Within HSE06+D3(BJ), monoclinic Hf2TaWS4Se4 (space group No. 12) is found to have a cell volume V (24 atoms) of 482.3 Å³. perovskite CsCdF3 was studied in PET-MAD-S 1.6 (machine-learned potential), where its cell volume V equals 89.47 Å³ and its number of formula units Z equals 1. Within PBEsol, monoclinic ScGa2AlN4 (space group No. 6) is found to have a cell volume V (8 atoms) of 94.57 Å³. Within PET-OMat-S+D3(BJ) (machine-learned potential), cubic Ag2HfSO6 (space group No. 225) is found to have a cell volume V of 423.3 Å³, a number of formula units Z of 4 and a volume per atom of 10.58 Å³.